- orthorhombic BaPd₂Al₅ (Immm): DFT (PBEsol) crystal density 5.19 g/cm3, density of states at the Fermi energy 0.32 per eV per atom
- LiOH (P4/nmm): rev-vdW-DF2 crystal density 1.47 g/cm3, decomposition energy (negative if stable) -64 meV/atom [experimental value: density 1.46 g/cm³ (293 K)]
- orthorhombic CaFe₂F₆ (Fddd): r²SCAN+U crystal density 3.60 g/cm3, decomposition energy (negative if stable) 61 meV/atom
- cubic CsSbBr₆ (F4̄3m): r²SCAN+rVV10 crystal density 4.01 g/cm3, decomposition energy (negative if stable) 33 meV/atom, energy of cohesion 2.46 eV/atom